LaMnSe3 (Pnma) / r²SCAN / E_above_hull 42 meV/atom / cohesive energy E$_c$ 4.49 eV atom⁻¹ / DOS at E$_F$ 0.31 per eV per atom / bare Sommerfeld coefficient 3.70 mJ/(mol K²) / crystallographic density D$_x$ 6.16 g/cm3
CaMo$_2$O$_8$Sr (I$\bar{4}$m2, tetragonal) / r²SCAN / 50 K vibrational entropy 28 J/(mol K) / 100 K vibrational entropy 89 J/(mol K) / 200 K vibrational entropy 200 J/(mol K) / 298 K vibrational entropy 286 J/(mol K) / 600 K vibrational entropy 462 J/(mol K) / 1000 K vibrational entropy 607 J/(mol K)
Cu$_7$Zr$_2$ (C2/m, monoclinic) / r²SCAN / E_above_hull 6 meV/atom / cohesive energy E$_c$ 4.46 eV atom⁻¹ / DOS at E$_F$ 0.64 per eV per atom / bare Sommerfeld coefficient 13.50 mJ/(mol K²) / crystallographic density D$_x$ 8.42 g/cm3
BaFeSi$_3$ (I4mm, tetragonal), (100) surface plane, d$_{slab}$ = 10.6 Å / PBEsol+DMFT / Sommerfeld coefficient γ 25.850 mJ/(mol K²)
Ag$_2$CuPd$_3$ (Cmmm, orthorhombic) / r²SCAN / E_above_hull 37 meV/atom / cohesive energy E$_c$ 3.71 eV atom⁻¹ / DOS at E$_F$ 0.43 per eV per atom / bare Sommerfeld coefficient 6.06 mJ/(mol K²) / crystallographic density D$_x$ 10.96 g/cm3
Cu$_6$Ni (C2/m, monoclinic) / PBEsol+DMFT / Sommerfeld coefficient γ 8.386 mJ/(mol K²)
Ni2In (Fd-3m) / PBEsol+DMFT / Sommerfeld coefficient γ 17.403 mJ/(mol K²)
nickel(II) selenide (NiSe) (R$\bar{3}$m, rhombohedral) / r2SCAN+rVV10 / E_above_hull 65 meV/atom / cohesive energy E$_c$ 4.10 eV atom⁻¹ / DOS at E$_F$ 0.74 per eV per atom / bare Sommerfeld coefficient 3.50 mJ/(mol K²) / crystallographic density D$_x$ 6.45 g/cm3 [experimental value: NiSe (phase not stated): cohesive energy 728 kJ/mol (heats of formation), density 7.2 g/cm³ (300 K)]
Ta3Fe8Ga (P3m1) / r²SCAN / E_above_hull 60 meV/atom / cohesive energy E$_c$ 5.40 eV atom⁻¹ / DOS at E$_F$ 0.56 per eV per atom / bare Sommerfeld coefficient 15.8 mJ/(mol K²) / crystallographic density D$_x$ 11.11 g/cm3 / ΔE$_f$ with SOC -0.070 eV atom⁻¹
CrB-type manganese monoboride (MnB), ε$_{biax}$ = +1.6% in the (010) plane / PBEsol+DMFT / Sommerfeld coefficient γ 22.26 mJ/(mol K²) [experimental value: unstrained MnB (Pnma): Sommerfeld coefficient 5.48 mJ/(mol K²)]
EuLa$_2$Pb$_3$Pt$_3$ (Amm2, orthorhombic) / r²SCAN / E_above_hull 0.0 meV/atom / cohesive energy E$_c$ 4.91 eV atom⁻¹ / DOS at E$_F$ 0.50 per eV per atom / bare Sommerfeld coefficient 10.53 mJ/(mol K²) / crystallographic density D$_x$ 12.21 g/cm3 / ΔE$_f$ with SOC -0.939 eV atom⁻¹
MgN$_2$Ta (P4/mmm, tetragonal) / r²SCAN / E_above_hull 95 meV/atom / cohesive energy E$_c$ 6.08 eV atom⁻¹ / DOS at E$_F$ 0.17 per eV per atom / bare Sommerfeld coefficient 1.60 mJ/(mol K²) / crystallographic density D$_x$ 9.55 g/cm3 / ΔE$_f$ with SOC -1.264 eV atom⁻¹
Mg5AuIn4 (P4/mmm) / r²SCAN / E_above_hull 11 meV/atom / cohesive energy E$_c$ 2.39 eV atom⁻¹ / DOS at E$_F$ 0.38 per eV per atom / bare Sommerfeld coefficient 8.9 mJ/(mol K²) / crystallographic density D$_x$ 5.94 g/cm3 / ΔE$_f$ with SOC -0.235 eV atom⁻¹
Fe$_7$Ni$_3$ (C2/m, monoclinic) / PBEsol+DMFT / Sommerfeld coefficient γ 196.4 mJ/(mol K²)
CuRhSn$_4$ (I4/mcm, tetragonal) / r²SCAN / E_above_hull 79 meV/atom / cohesive energy E$_c$ 3.85 eV atom⁻¹ / DOS at E$_F$ 0.26 per eV per atom / bare Sommerfeld coefficient 3.66 mJ/(mol K²) / crystallographic density D$_x$ 8.71 g/cm3 / ΔE$_f$ with SOC -0.120 eV atom⁻¹
Cr2CoRu (Immm) / r²SCAN / E_above_hull 126 meV/atom / cohesive energy E$_c$ 4.37 eV atom⁻¹ / DOS at E$_F$ 0.93 per eV per atom / bare Sommerfeld coefficient 8.76 mJ/(mol K²) / crystallographic density D$_x$ 8.53 g/cm3
Sr2FeTaO6 (P21/c) / r2SCAN+U / constant-volume heat capacity (Cv, 50 K) 39 J/(mol K) / constant-volume heat capacity (Cv, 100 K) 97 J/(mol K) / constant-volume heat capacity (Cv, 200 K) 168 J/(mol K) / constant-volume heat capacity (Cv, 298 K) 201 J/(mol K) / constant-volume heat capacity (Cv, 600 K) 235 J/(mol K) / constant-volume heat capacity (Cv, 1000 K) 244 J/(mol K)
S$_3$SeTe$_2$V$_3$ (Cm, monoclinic), keeping the Mo$_3$S$_3$SeTe$_2$ lattice / PBEsol+DMFT / Sommerfeld coefficient γ 43.551 mJ/(mol K²)
CoTa (Pm$\bar{3}$m, cubic) / PBEsol+DMFT (remark: not the ground state) / Sommerfeld coefficient γ 13.514 mJ/(mol K²)
Ni$_4$SrZn$_8$ (I4/mmm, tetragonal) / r²SCAN / E_above_hull 39 meV/atom / cohesive energy E$_c$ 2.69 eV atom⁻¹ / DOS at E$_F$ 0.46 per eV per atom / bare Sommerfeld coefficient 14.3 mJ/(mol K²) / crystallographic density D$_x$ 7.58 g/cm3
Au$_2$RhSr$_8$ (C2/m, monoclinic) / r²SCAN / E_above_hull 9 meV/atom / cohesive energy E$_c$ 2.81 eV atom⁻¹ / DOS at E$_F$ 0.64 per eV per atom / bare Sommerfeld coefficient 16.5 mJ/(mol K²) / crystallographic density D$_x$ 4.38 g/cm3 / ΔE$_f$ with SOC -0.392 eV atom⁻¹
CaGaPRu$_2$ (I4mm, tetragonal) / r²SCAN / E_above_hull 0.0 meV/atom / cohesive energy E$_c$ 4.94 eV atom⁻¹ / DOS at E$_F$ 0.34 per eV per atom / bare Sommerfeld coefficient 4.00 mJ/(mol K²) / crystallographic density D$_x$ 6.69 g/cm3
SrCa4Au5 (P4/mmm) / r²SCAN / E_above_hull 46 meV/atom / cohesive energy E$_c$ 3.52 eV atom⁻¹ / DOS at E$_F$ 0.66 per eV per atom / bare Sommerfeld coefficient 15.5 mJ/(mol K²) / crystallographic density D$_x$ 8.46 g/cm3 / ΔE$_f$ with SOC -0.804 eV atom⁻¹
Nb$_3$Se$_2$ (Fmmm, orthorhombic) / PBEsol+DMFT / Sommerfeld coefficient γ 4.535 mJ/(mol K²)